{"compound": "MgWPd6", "space_group": "P4/mmm", "method": "r²SCAN", "ρλ figure of merit along the worst transport axis [×10⁻¹⁶ Ω m²]": 66.3}
{"compound": "SnSi₂O₆", "space_group": "C2/c, monoclinic", "system": "(111̄) surface, outermost layer O, subsurface Si", "method": "r²SCAN", "outward displacement of the outermost O atoms relative to the slab centre [Å]": -0.16}
{"compound": "LaIrGe2Si", "space_group": "I4mm", "method": "r²SCAN", "single-crystal elastic constant C11 [GPa]": 207, "single-crystal elastic constant C12 [GPa]": 60.5, "single-crystal elastic constant C13 [GPa]": 78.7, "single-crystal elastic constant C33 [GPa]": 194, "single-crystal elastic constant C44 [GPa]": 59.8, "single-crystal elastic constant C66 [GPa]": 57.5}
{"compound": "NiHfSi", "space_group": "Pnma, orthorhombic", "method": "r²SCAN", "magnetic moment [μB per atom]": 0.00}
{"compound": "Si₃C", "space_group": "P3m1, trigonal", "system": "at p = 20 GPa", "method": "PBEsol", "in-plane ρ0 × λ (⊥ c) [10⁻¹⁶ Ω m²]": 7.539, "ρ0λ along c [10⁻¹⁶ Ω m²]": 8.431}
{"compound": "FePS", "space_group": "Pmn2₁, orthorhombic", "system": "for T = 300 K", "method": "r²SCAN", "cubic force at classical thermal amplitudes (% of harmonic)": 12, "four-phonon percentage of the total scattering rate of heat-carrying phonons": 7, "coherences' conductivity κC as a percentage of total lattice thermal conductivity": 0.00}
{"compound": "luzonite-type Ga₃InP₄", "space_group": "P4̄3m, cubic", "method": "r²SCAN", "bulk elastic modulus [GPa]": 82}
{"compound": "PaSr₂Rb₃S₆", "space_group": "C2/m, monoclinic", "method": "r²SCAN+rVV10", "VBM-referenced center of mass of the occupied S 3p partial DOS [eV]": -0.99}